Calculated properties

| crystal | space group | system | method | remark | surface energy σ [J m-2] |
|---|---|---|---|---|---|
| Ti4Cr2Ge5(100) surface | #72 | - | DFT (r2SCAN) | - | 1.70 |
| NdAu2Al2 | P4/nmm | (100) surface | DFT (r2SCAN) | - | 1.35 |
| L21 Co2MnSi(111) surface | - | - | DFT (r2SCAN) | - | 2.81 |
| TlCdBr3(001) surface | #62 | 15.2 Å thick film | PET-OMAD-S (machine-learned potential) | - | 0.10 |
| gamma-TaNO(001) surface | - | 6.4 Å thick film | DFT (r2SCAN) | - | 1.23 |
| VCrAl | P3m1 | (11-20) surface | DFT (r2SCAN) | - | 1.99 |
| ZnNi2O3(O2) | #12 | (100) face, Zn-terminated, with O beneath | DFT (r2SCAN) | - | 1.04 |
| C2SO4F4 | P21/c | (21-2) surface | r²SCAN+rVV10 | - | 0.12 |
| InGaSb2 | Pmc21 | (110) surface, 7.7 Å film | r²SCAN+SOC | doubtful: it includes the strain energy of another functional's geometry | 0.41 |
| B19 AuCd(011) surface | #51 | - | DFT (r2SCAN) | - | 0.70 |
| Au3ZnSn3(11-20) surface | #148 | 7.9 Å thick film | sX-LDA | doubtful: it includes the strain energy of another functional's geometry | 0.55 |
| Cr3Te2S2(001) surface | #12 | - | DFT (r2SCAN) | - | 0.31 |